Simulation summary

At the DFT (r2SCAN) level, PSn2Ti6 [P-62m, #189] shows a reflectance trough wavelength of 570 nm and a minimum reflectance of the dip of 45 %.
At the DFT (r2SCAN) level, CdS [R3m, #160] shows an εs of 9. When CdS (hexagonal, P63mc) is measured, the static permittivity is 10 (at 1 MHz).
According to DFT (r2SCAN), Cr3Pd7 [C2/m, #12] has a 11 component of the elastic stiffness tensor in Voigt notation of 253 GPa, a 12 component of the elastic stiffness tensor in Voigt notation of 134 GPa, a 13 component of the elastic stiffness tensor in Voigt notation of 97.4 GPa, a 22 component of the elastic stiffness tensor in Voigt notation of 216 GPa, a 23 component of the elastic stiffness tensor in Voigt notation of 135 GPa and a 33 component of the elastic stiffness tensor in Voigt notation of 257 GPa.
At the rev-vdW-DF2 level, NbW7 [P4/mmm, #123] (at 16 GPa) shows an electronic density of states near the Fermi level (within about 0.2 eV) of 0.376 states/eV per atom.
According to r2SCAN+rVV10, NbPtS3Se [P3m1, #156] has an a of 3.494 Å, a c of 11.38 Å, a calculated density of 6.393 g/cc and an average nearest-neighbor distance of 2.454 Å.
According to DFT (r2SCAN), LaPt2Sr3 [C2/m, #12] has a 11 component of the elastic stiffness tensor in Voigt notation of 42.8 GPa, a 12 component of the elastic stiffness tensor in Voigt notation of 24.4 GPa, a 13 component of the elastic stiffness tensor in Voigt notation of 14.5 GPa, a 22 component of the elastic stiffness tensor in Voigt notation of 47.3 GPa, a 23 component of the elastic stiffness tensor in Voigt notation of 17.1 GPa and a 33 component of the elastic stiffness tensor in Voigt notation of 51.1 GPa.
At the DFT (r2SCAN) level, C2TaTi [R-3m, #166] shows a mean Bader basin volume V_Bader of Ti of 7.9 Å3, a mean Bader basin volume V_Bader of Ta of 10.5 Å3 and a mean Bader basin volume V_Bader of C of 12.1 Å3.
At the PET-OMat-S+D3(BJ) (machine-learned potential) level, InMgRhTi [F-43m, #216] shows a lowest zone-center optical phonon frequency (negative if imaginary) of 162.7 cm⁻¹, a direction-averaged lattice contribution to the thermal conductivity at 300 K of 5.499 W/m-K and a mean phonon thermal conductivity κph at 300 K, excluding phonon-isotope scattering of 5.544 W/m-K.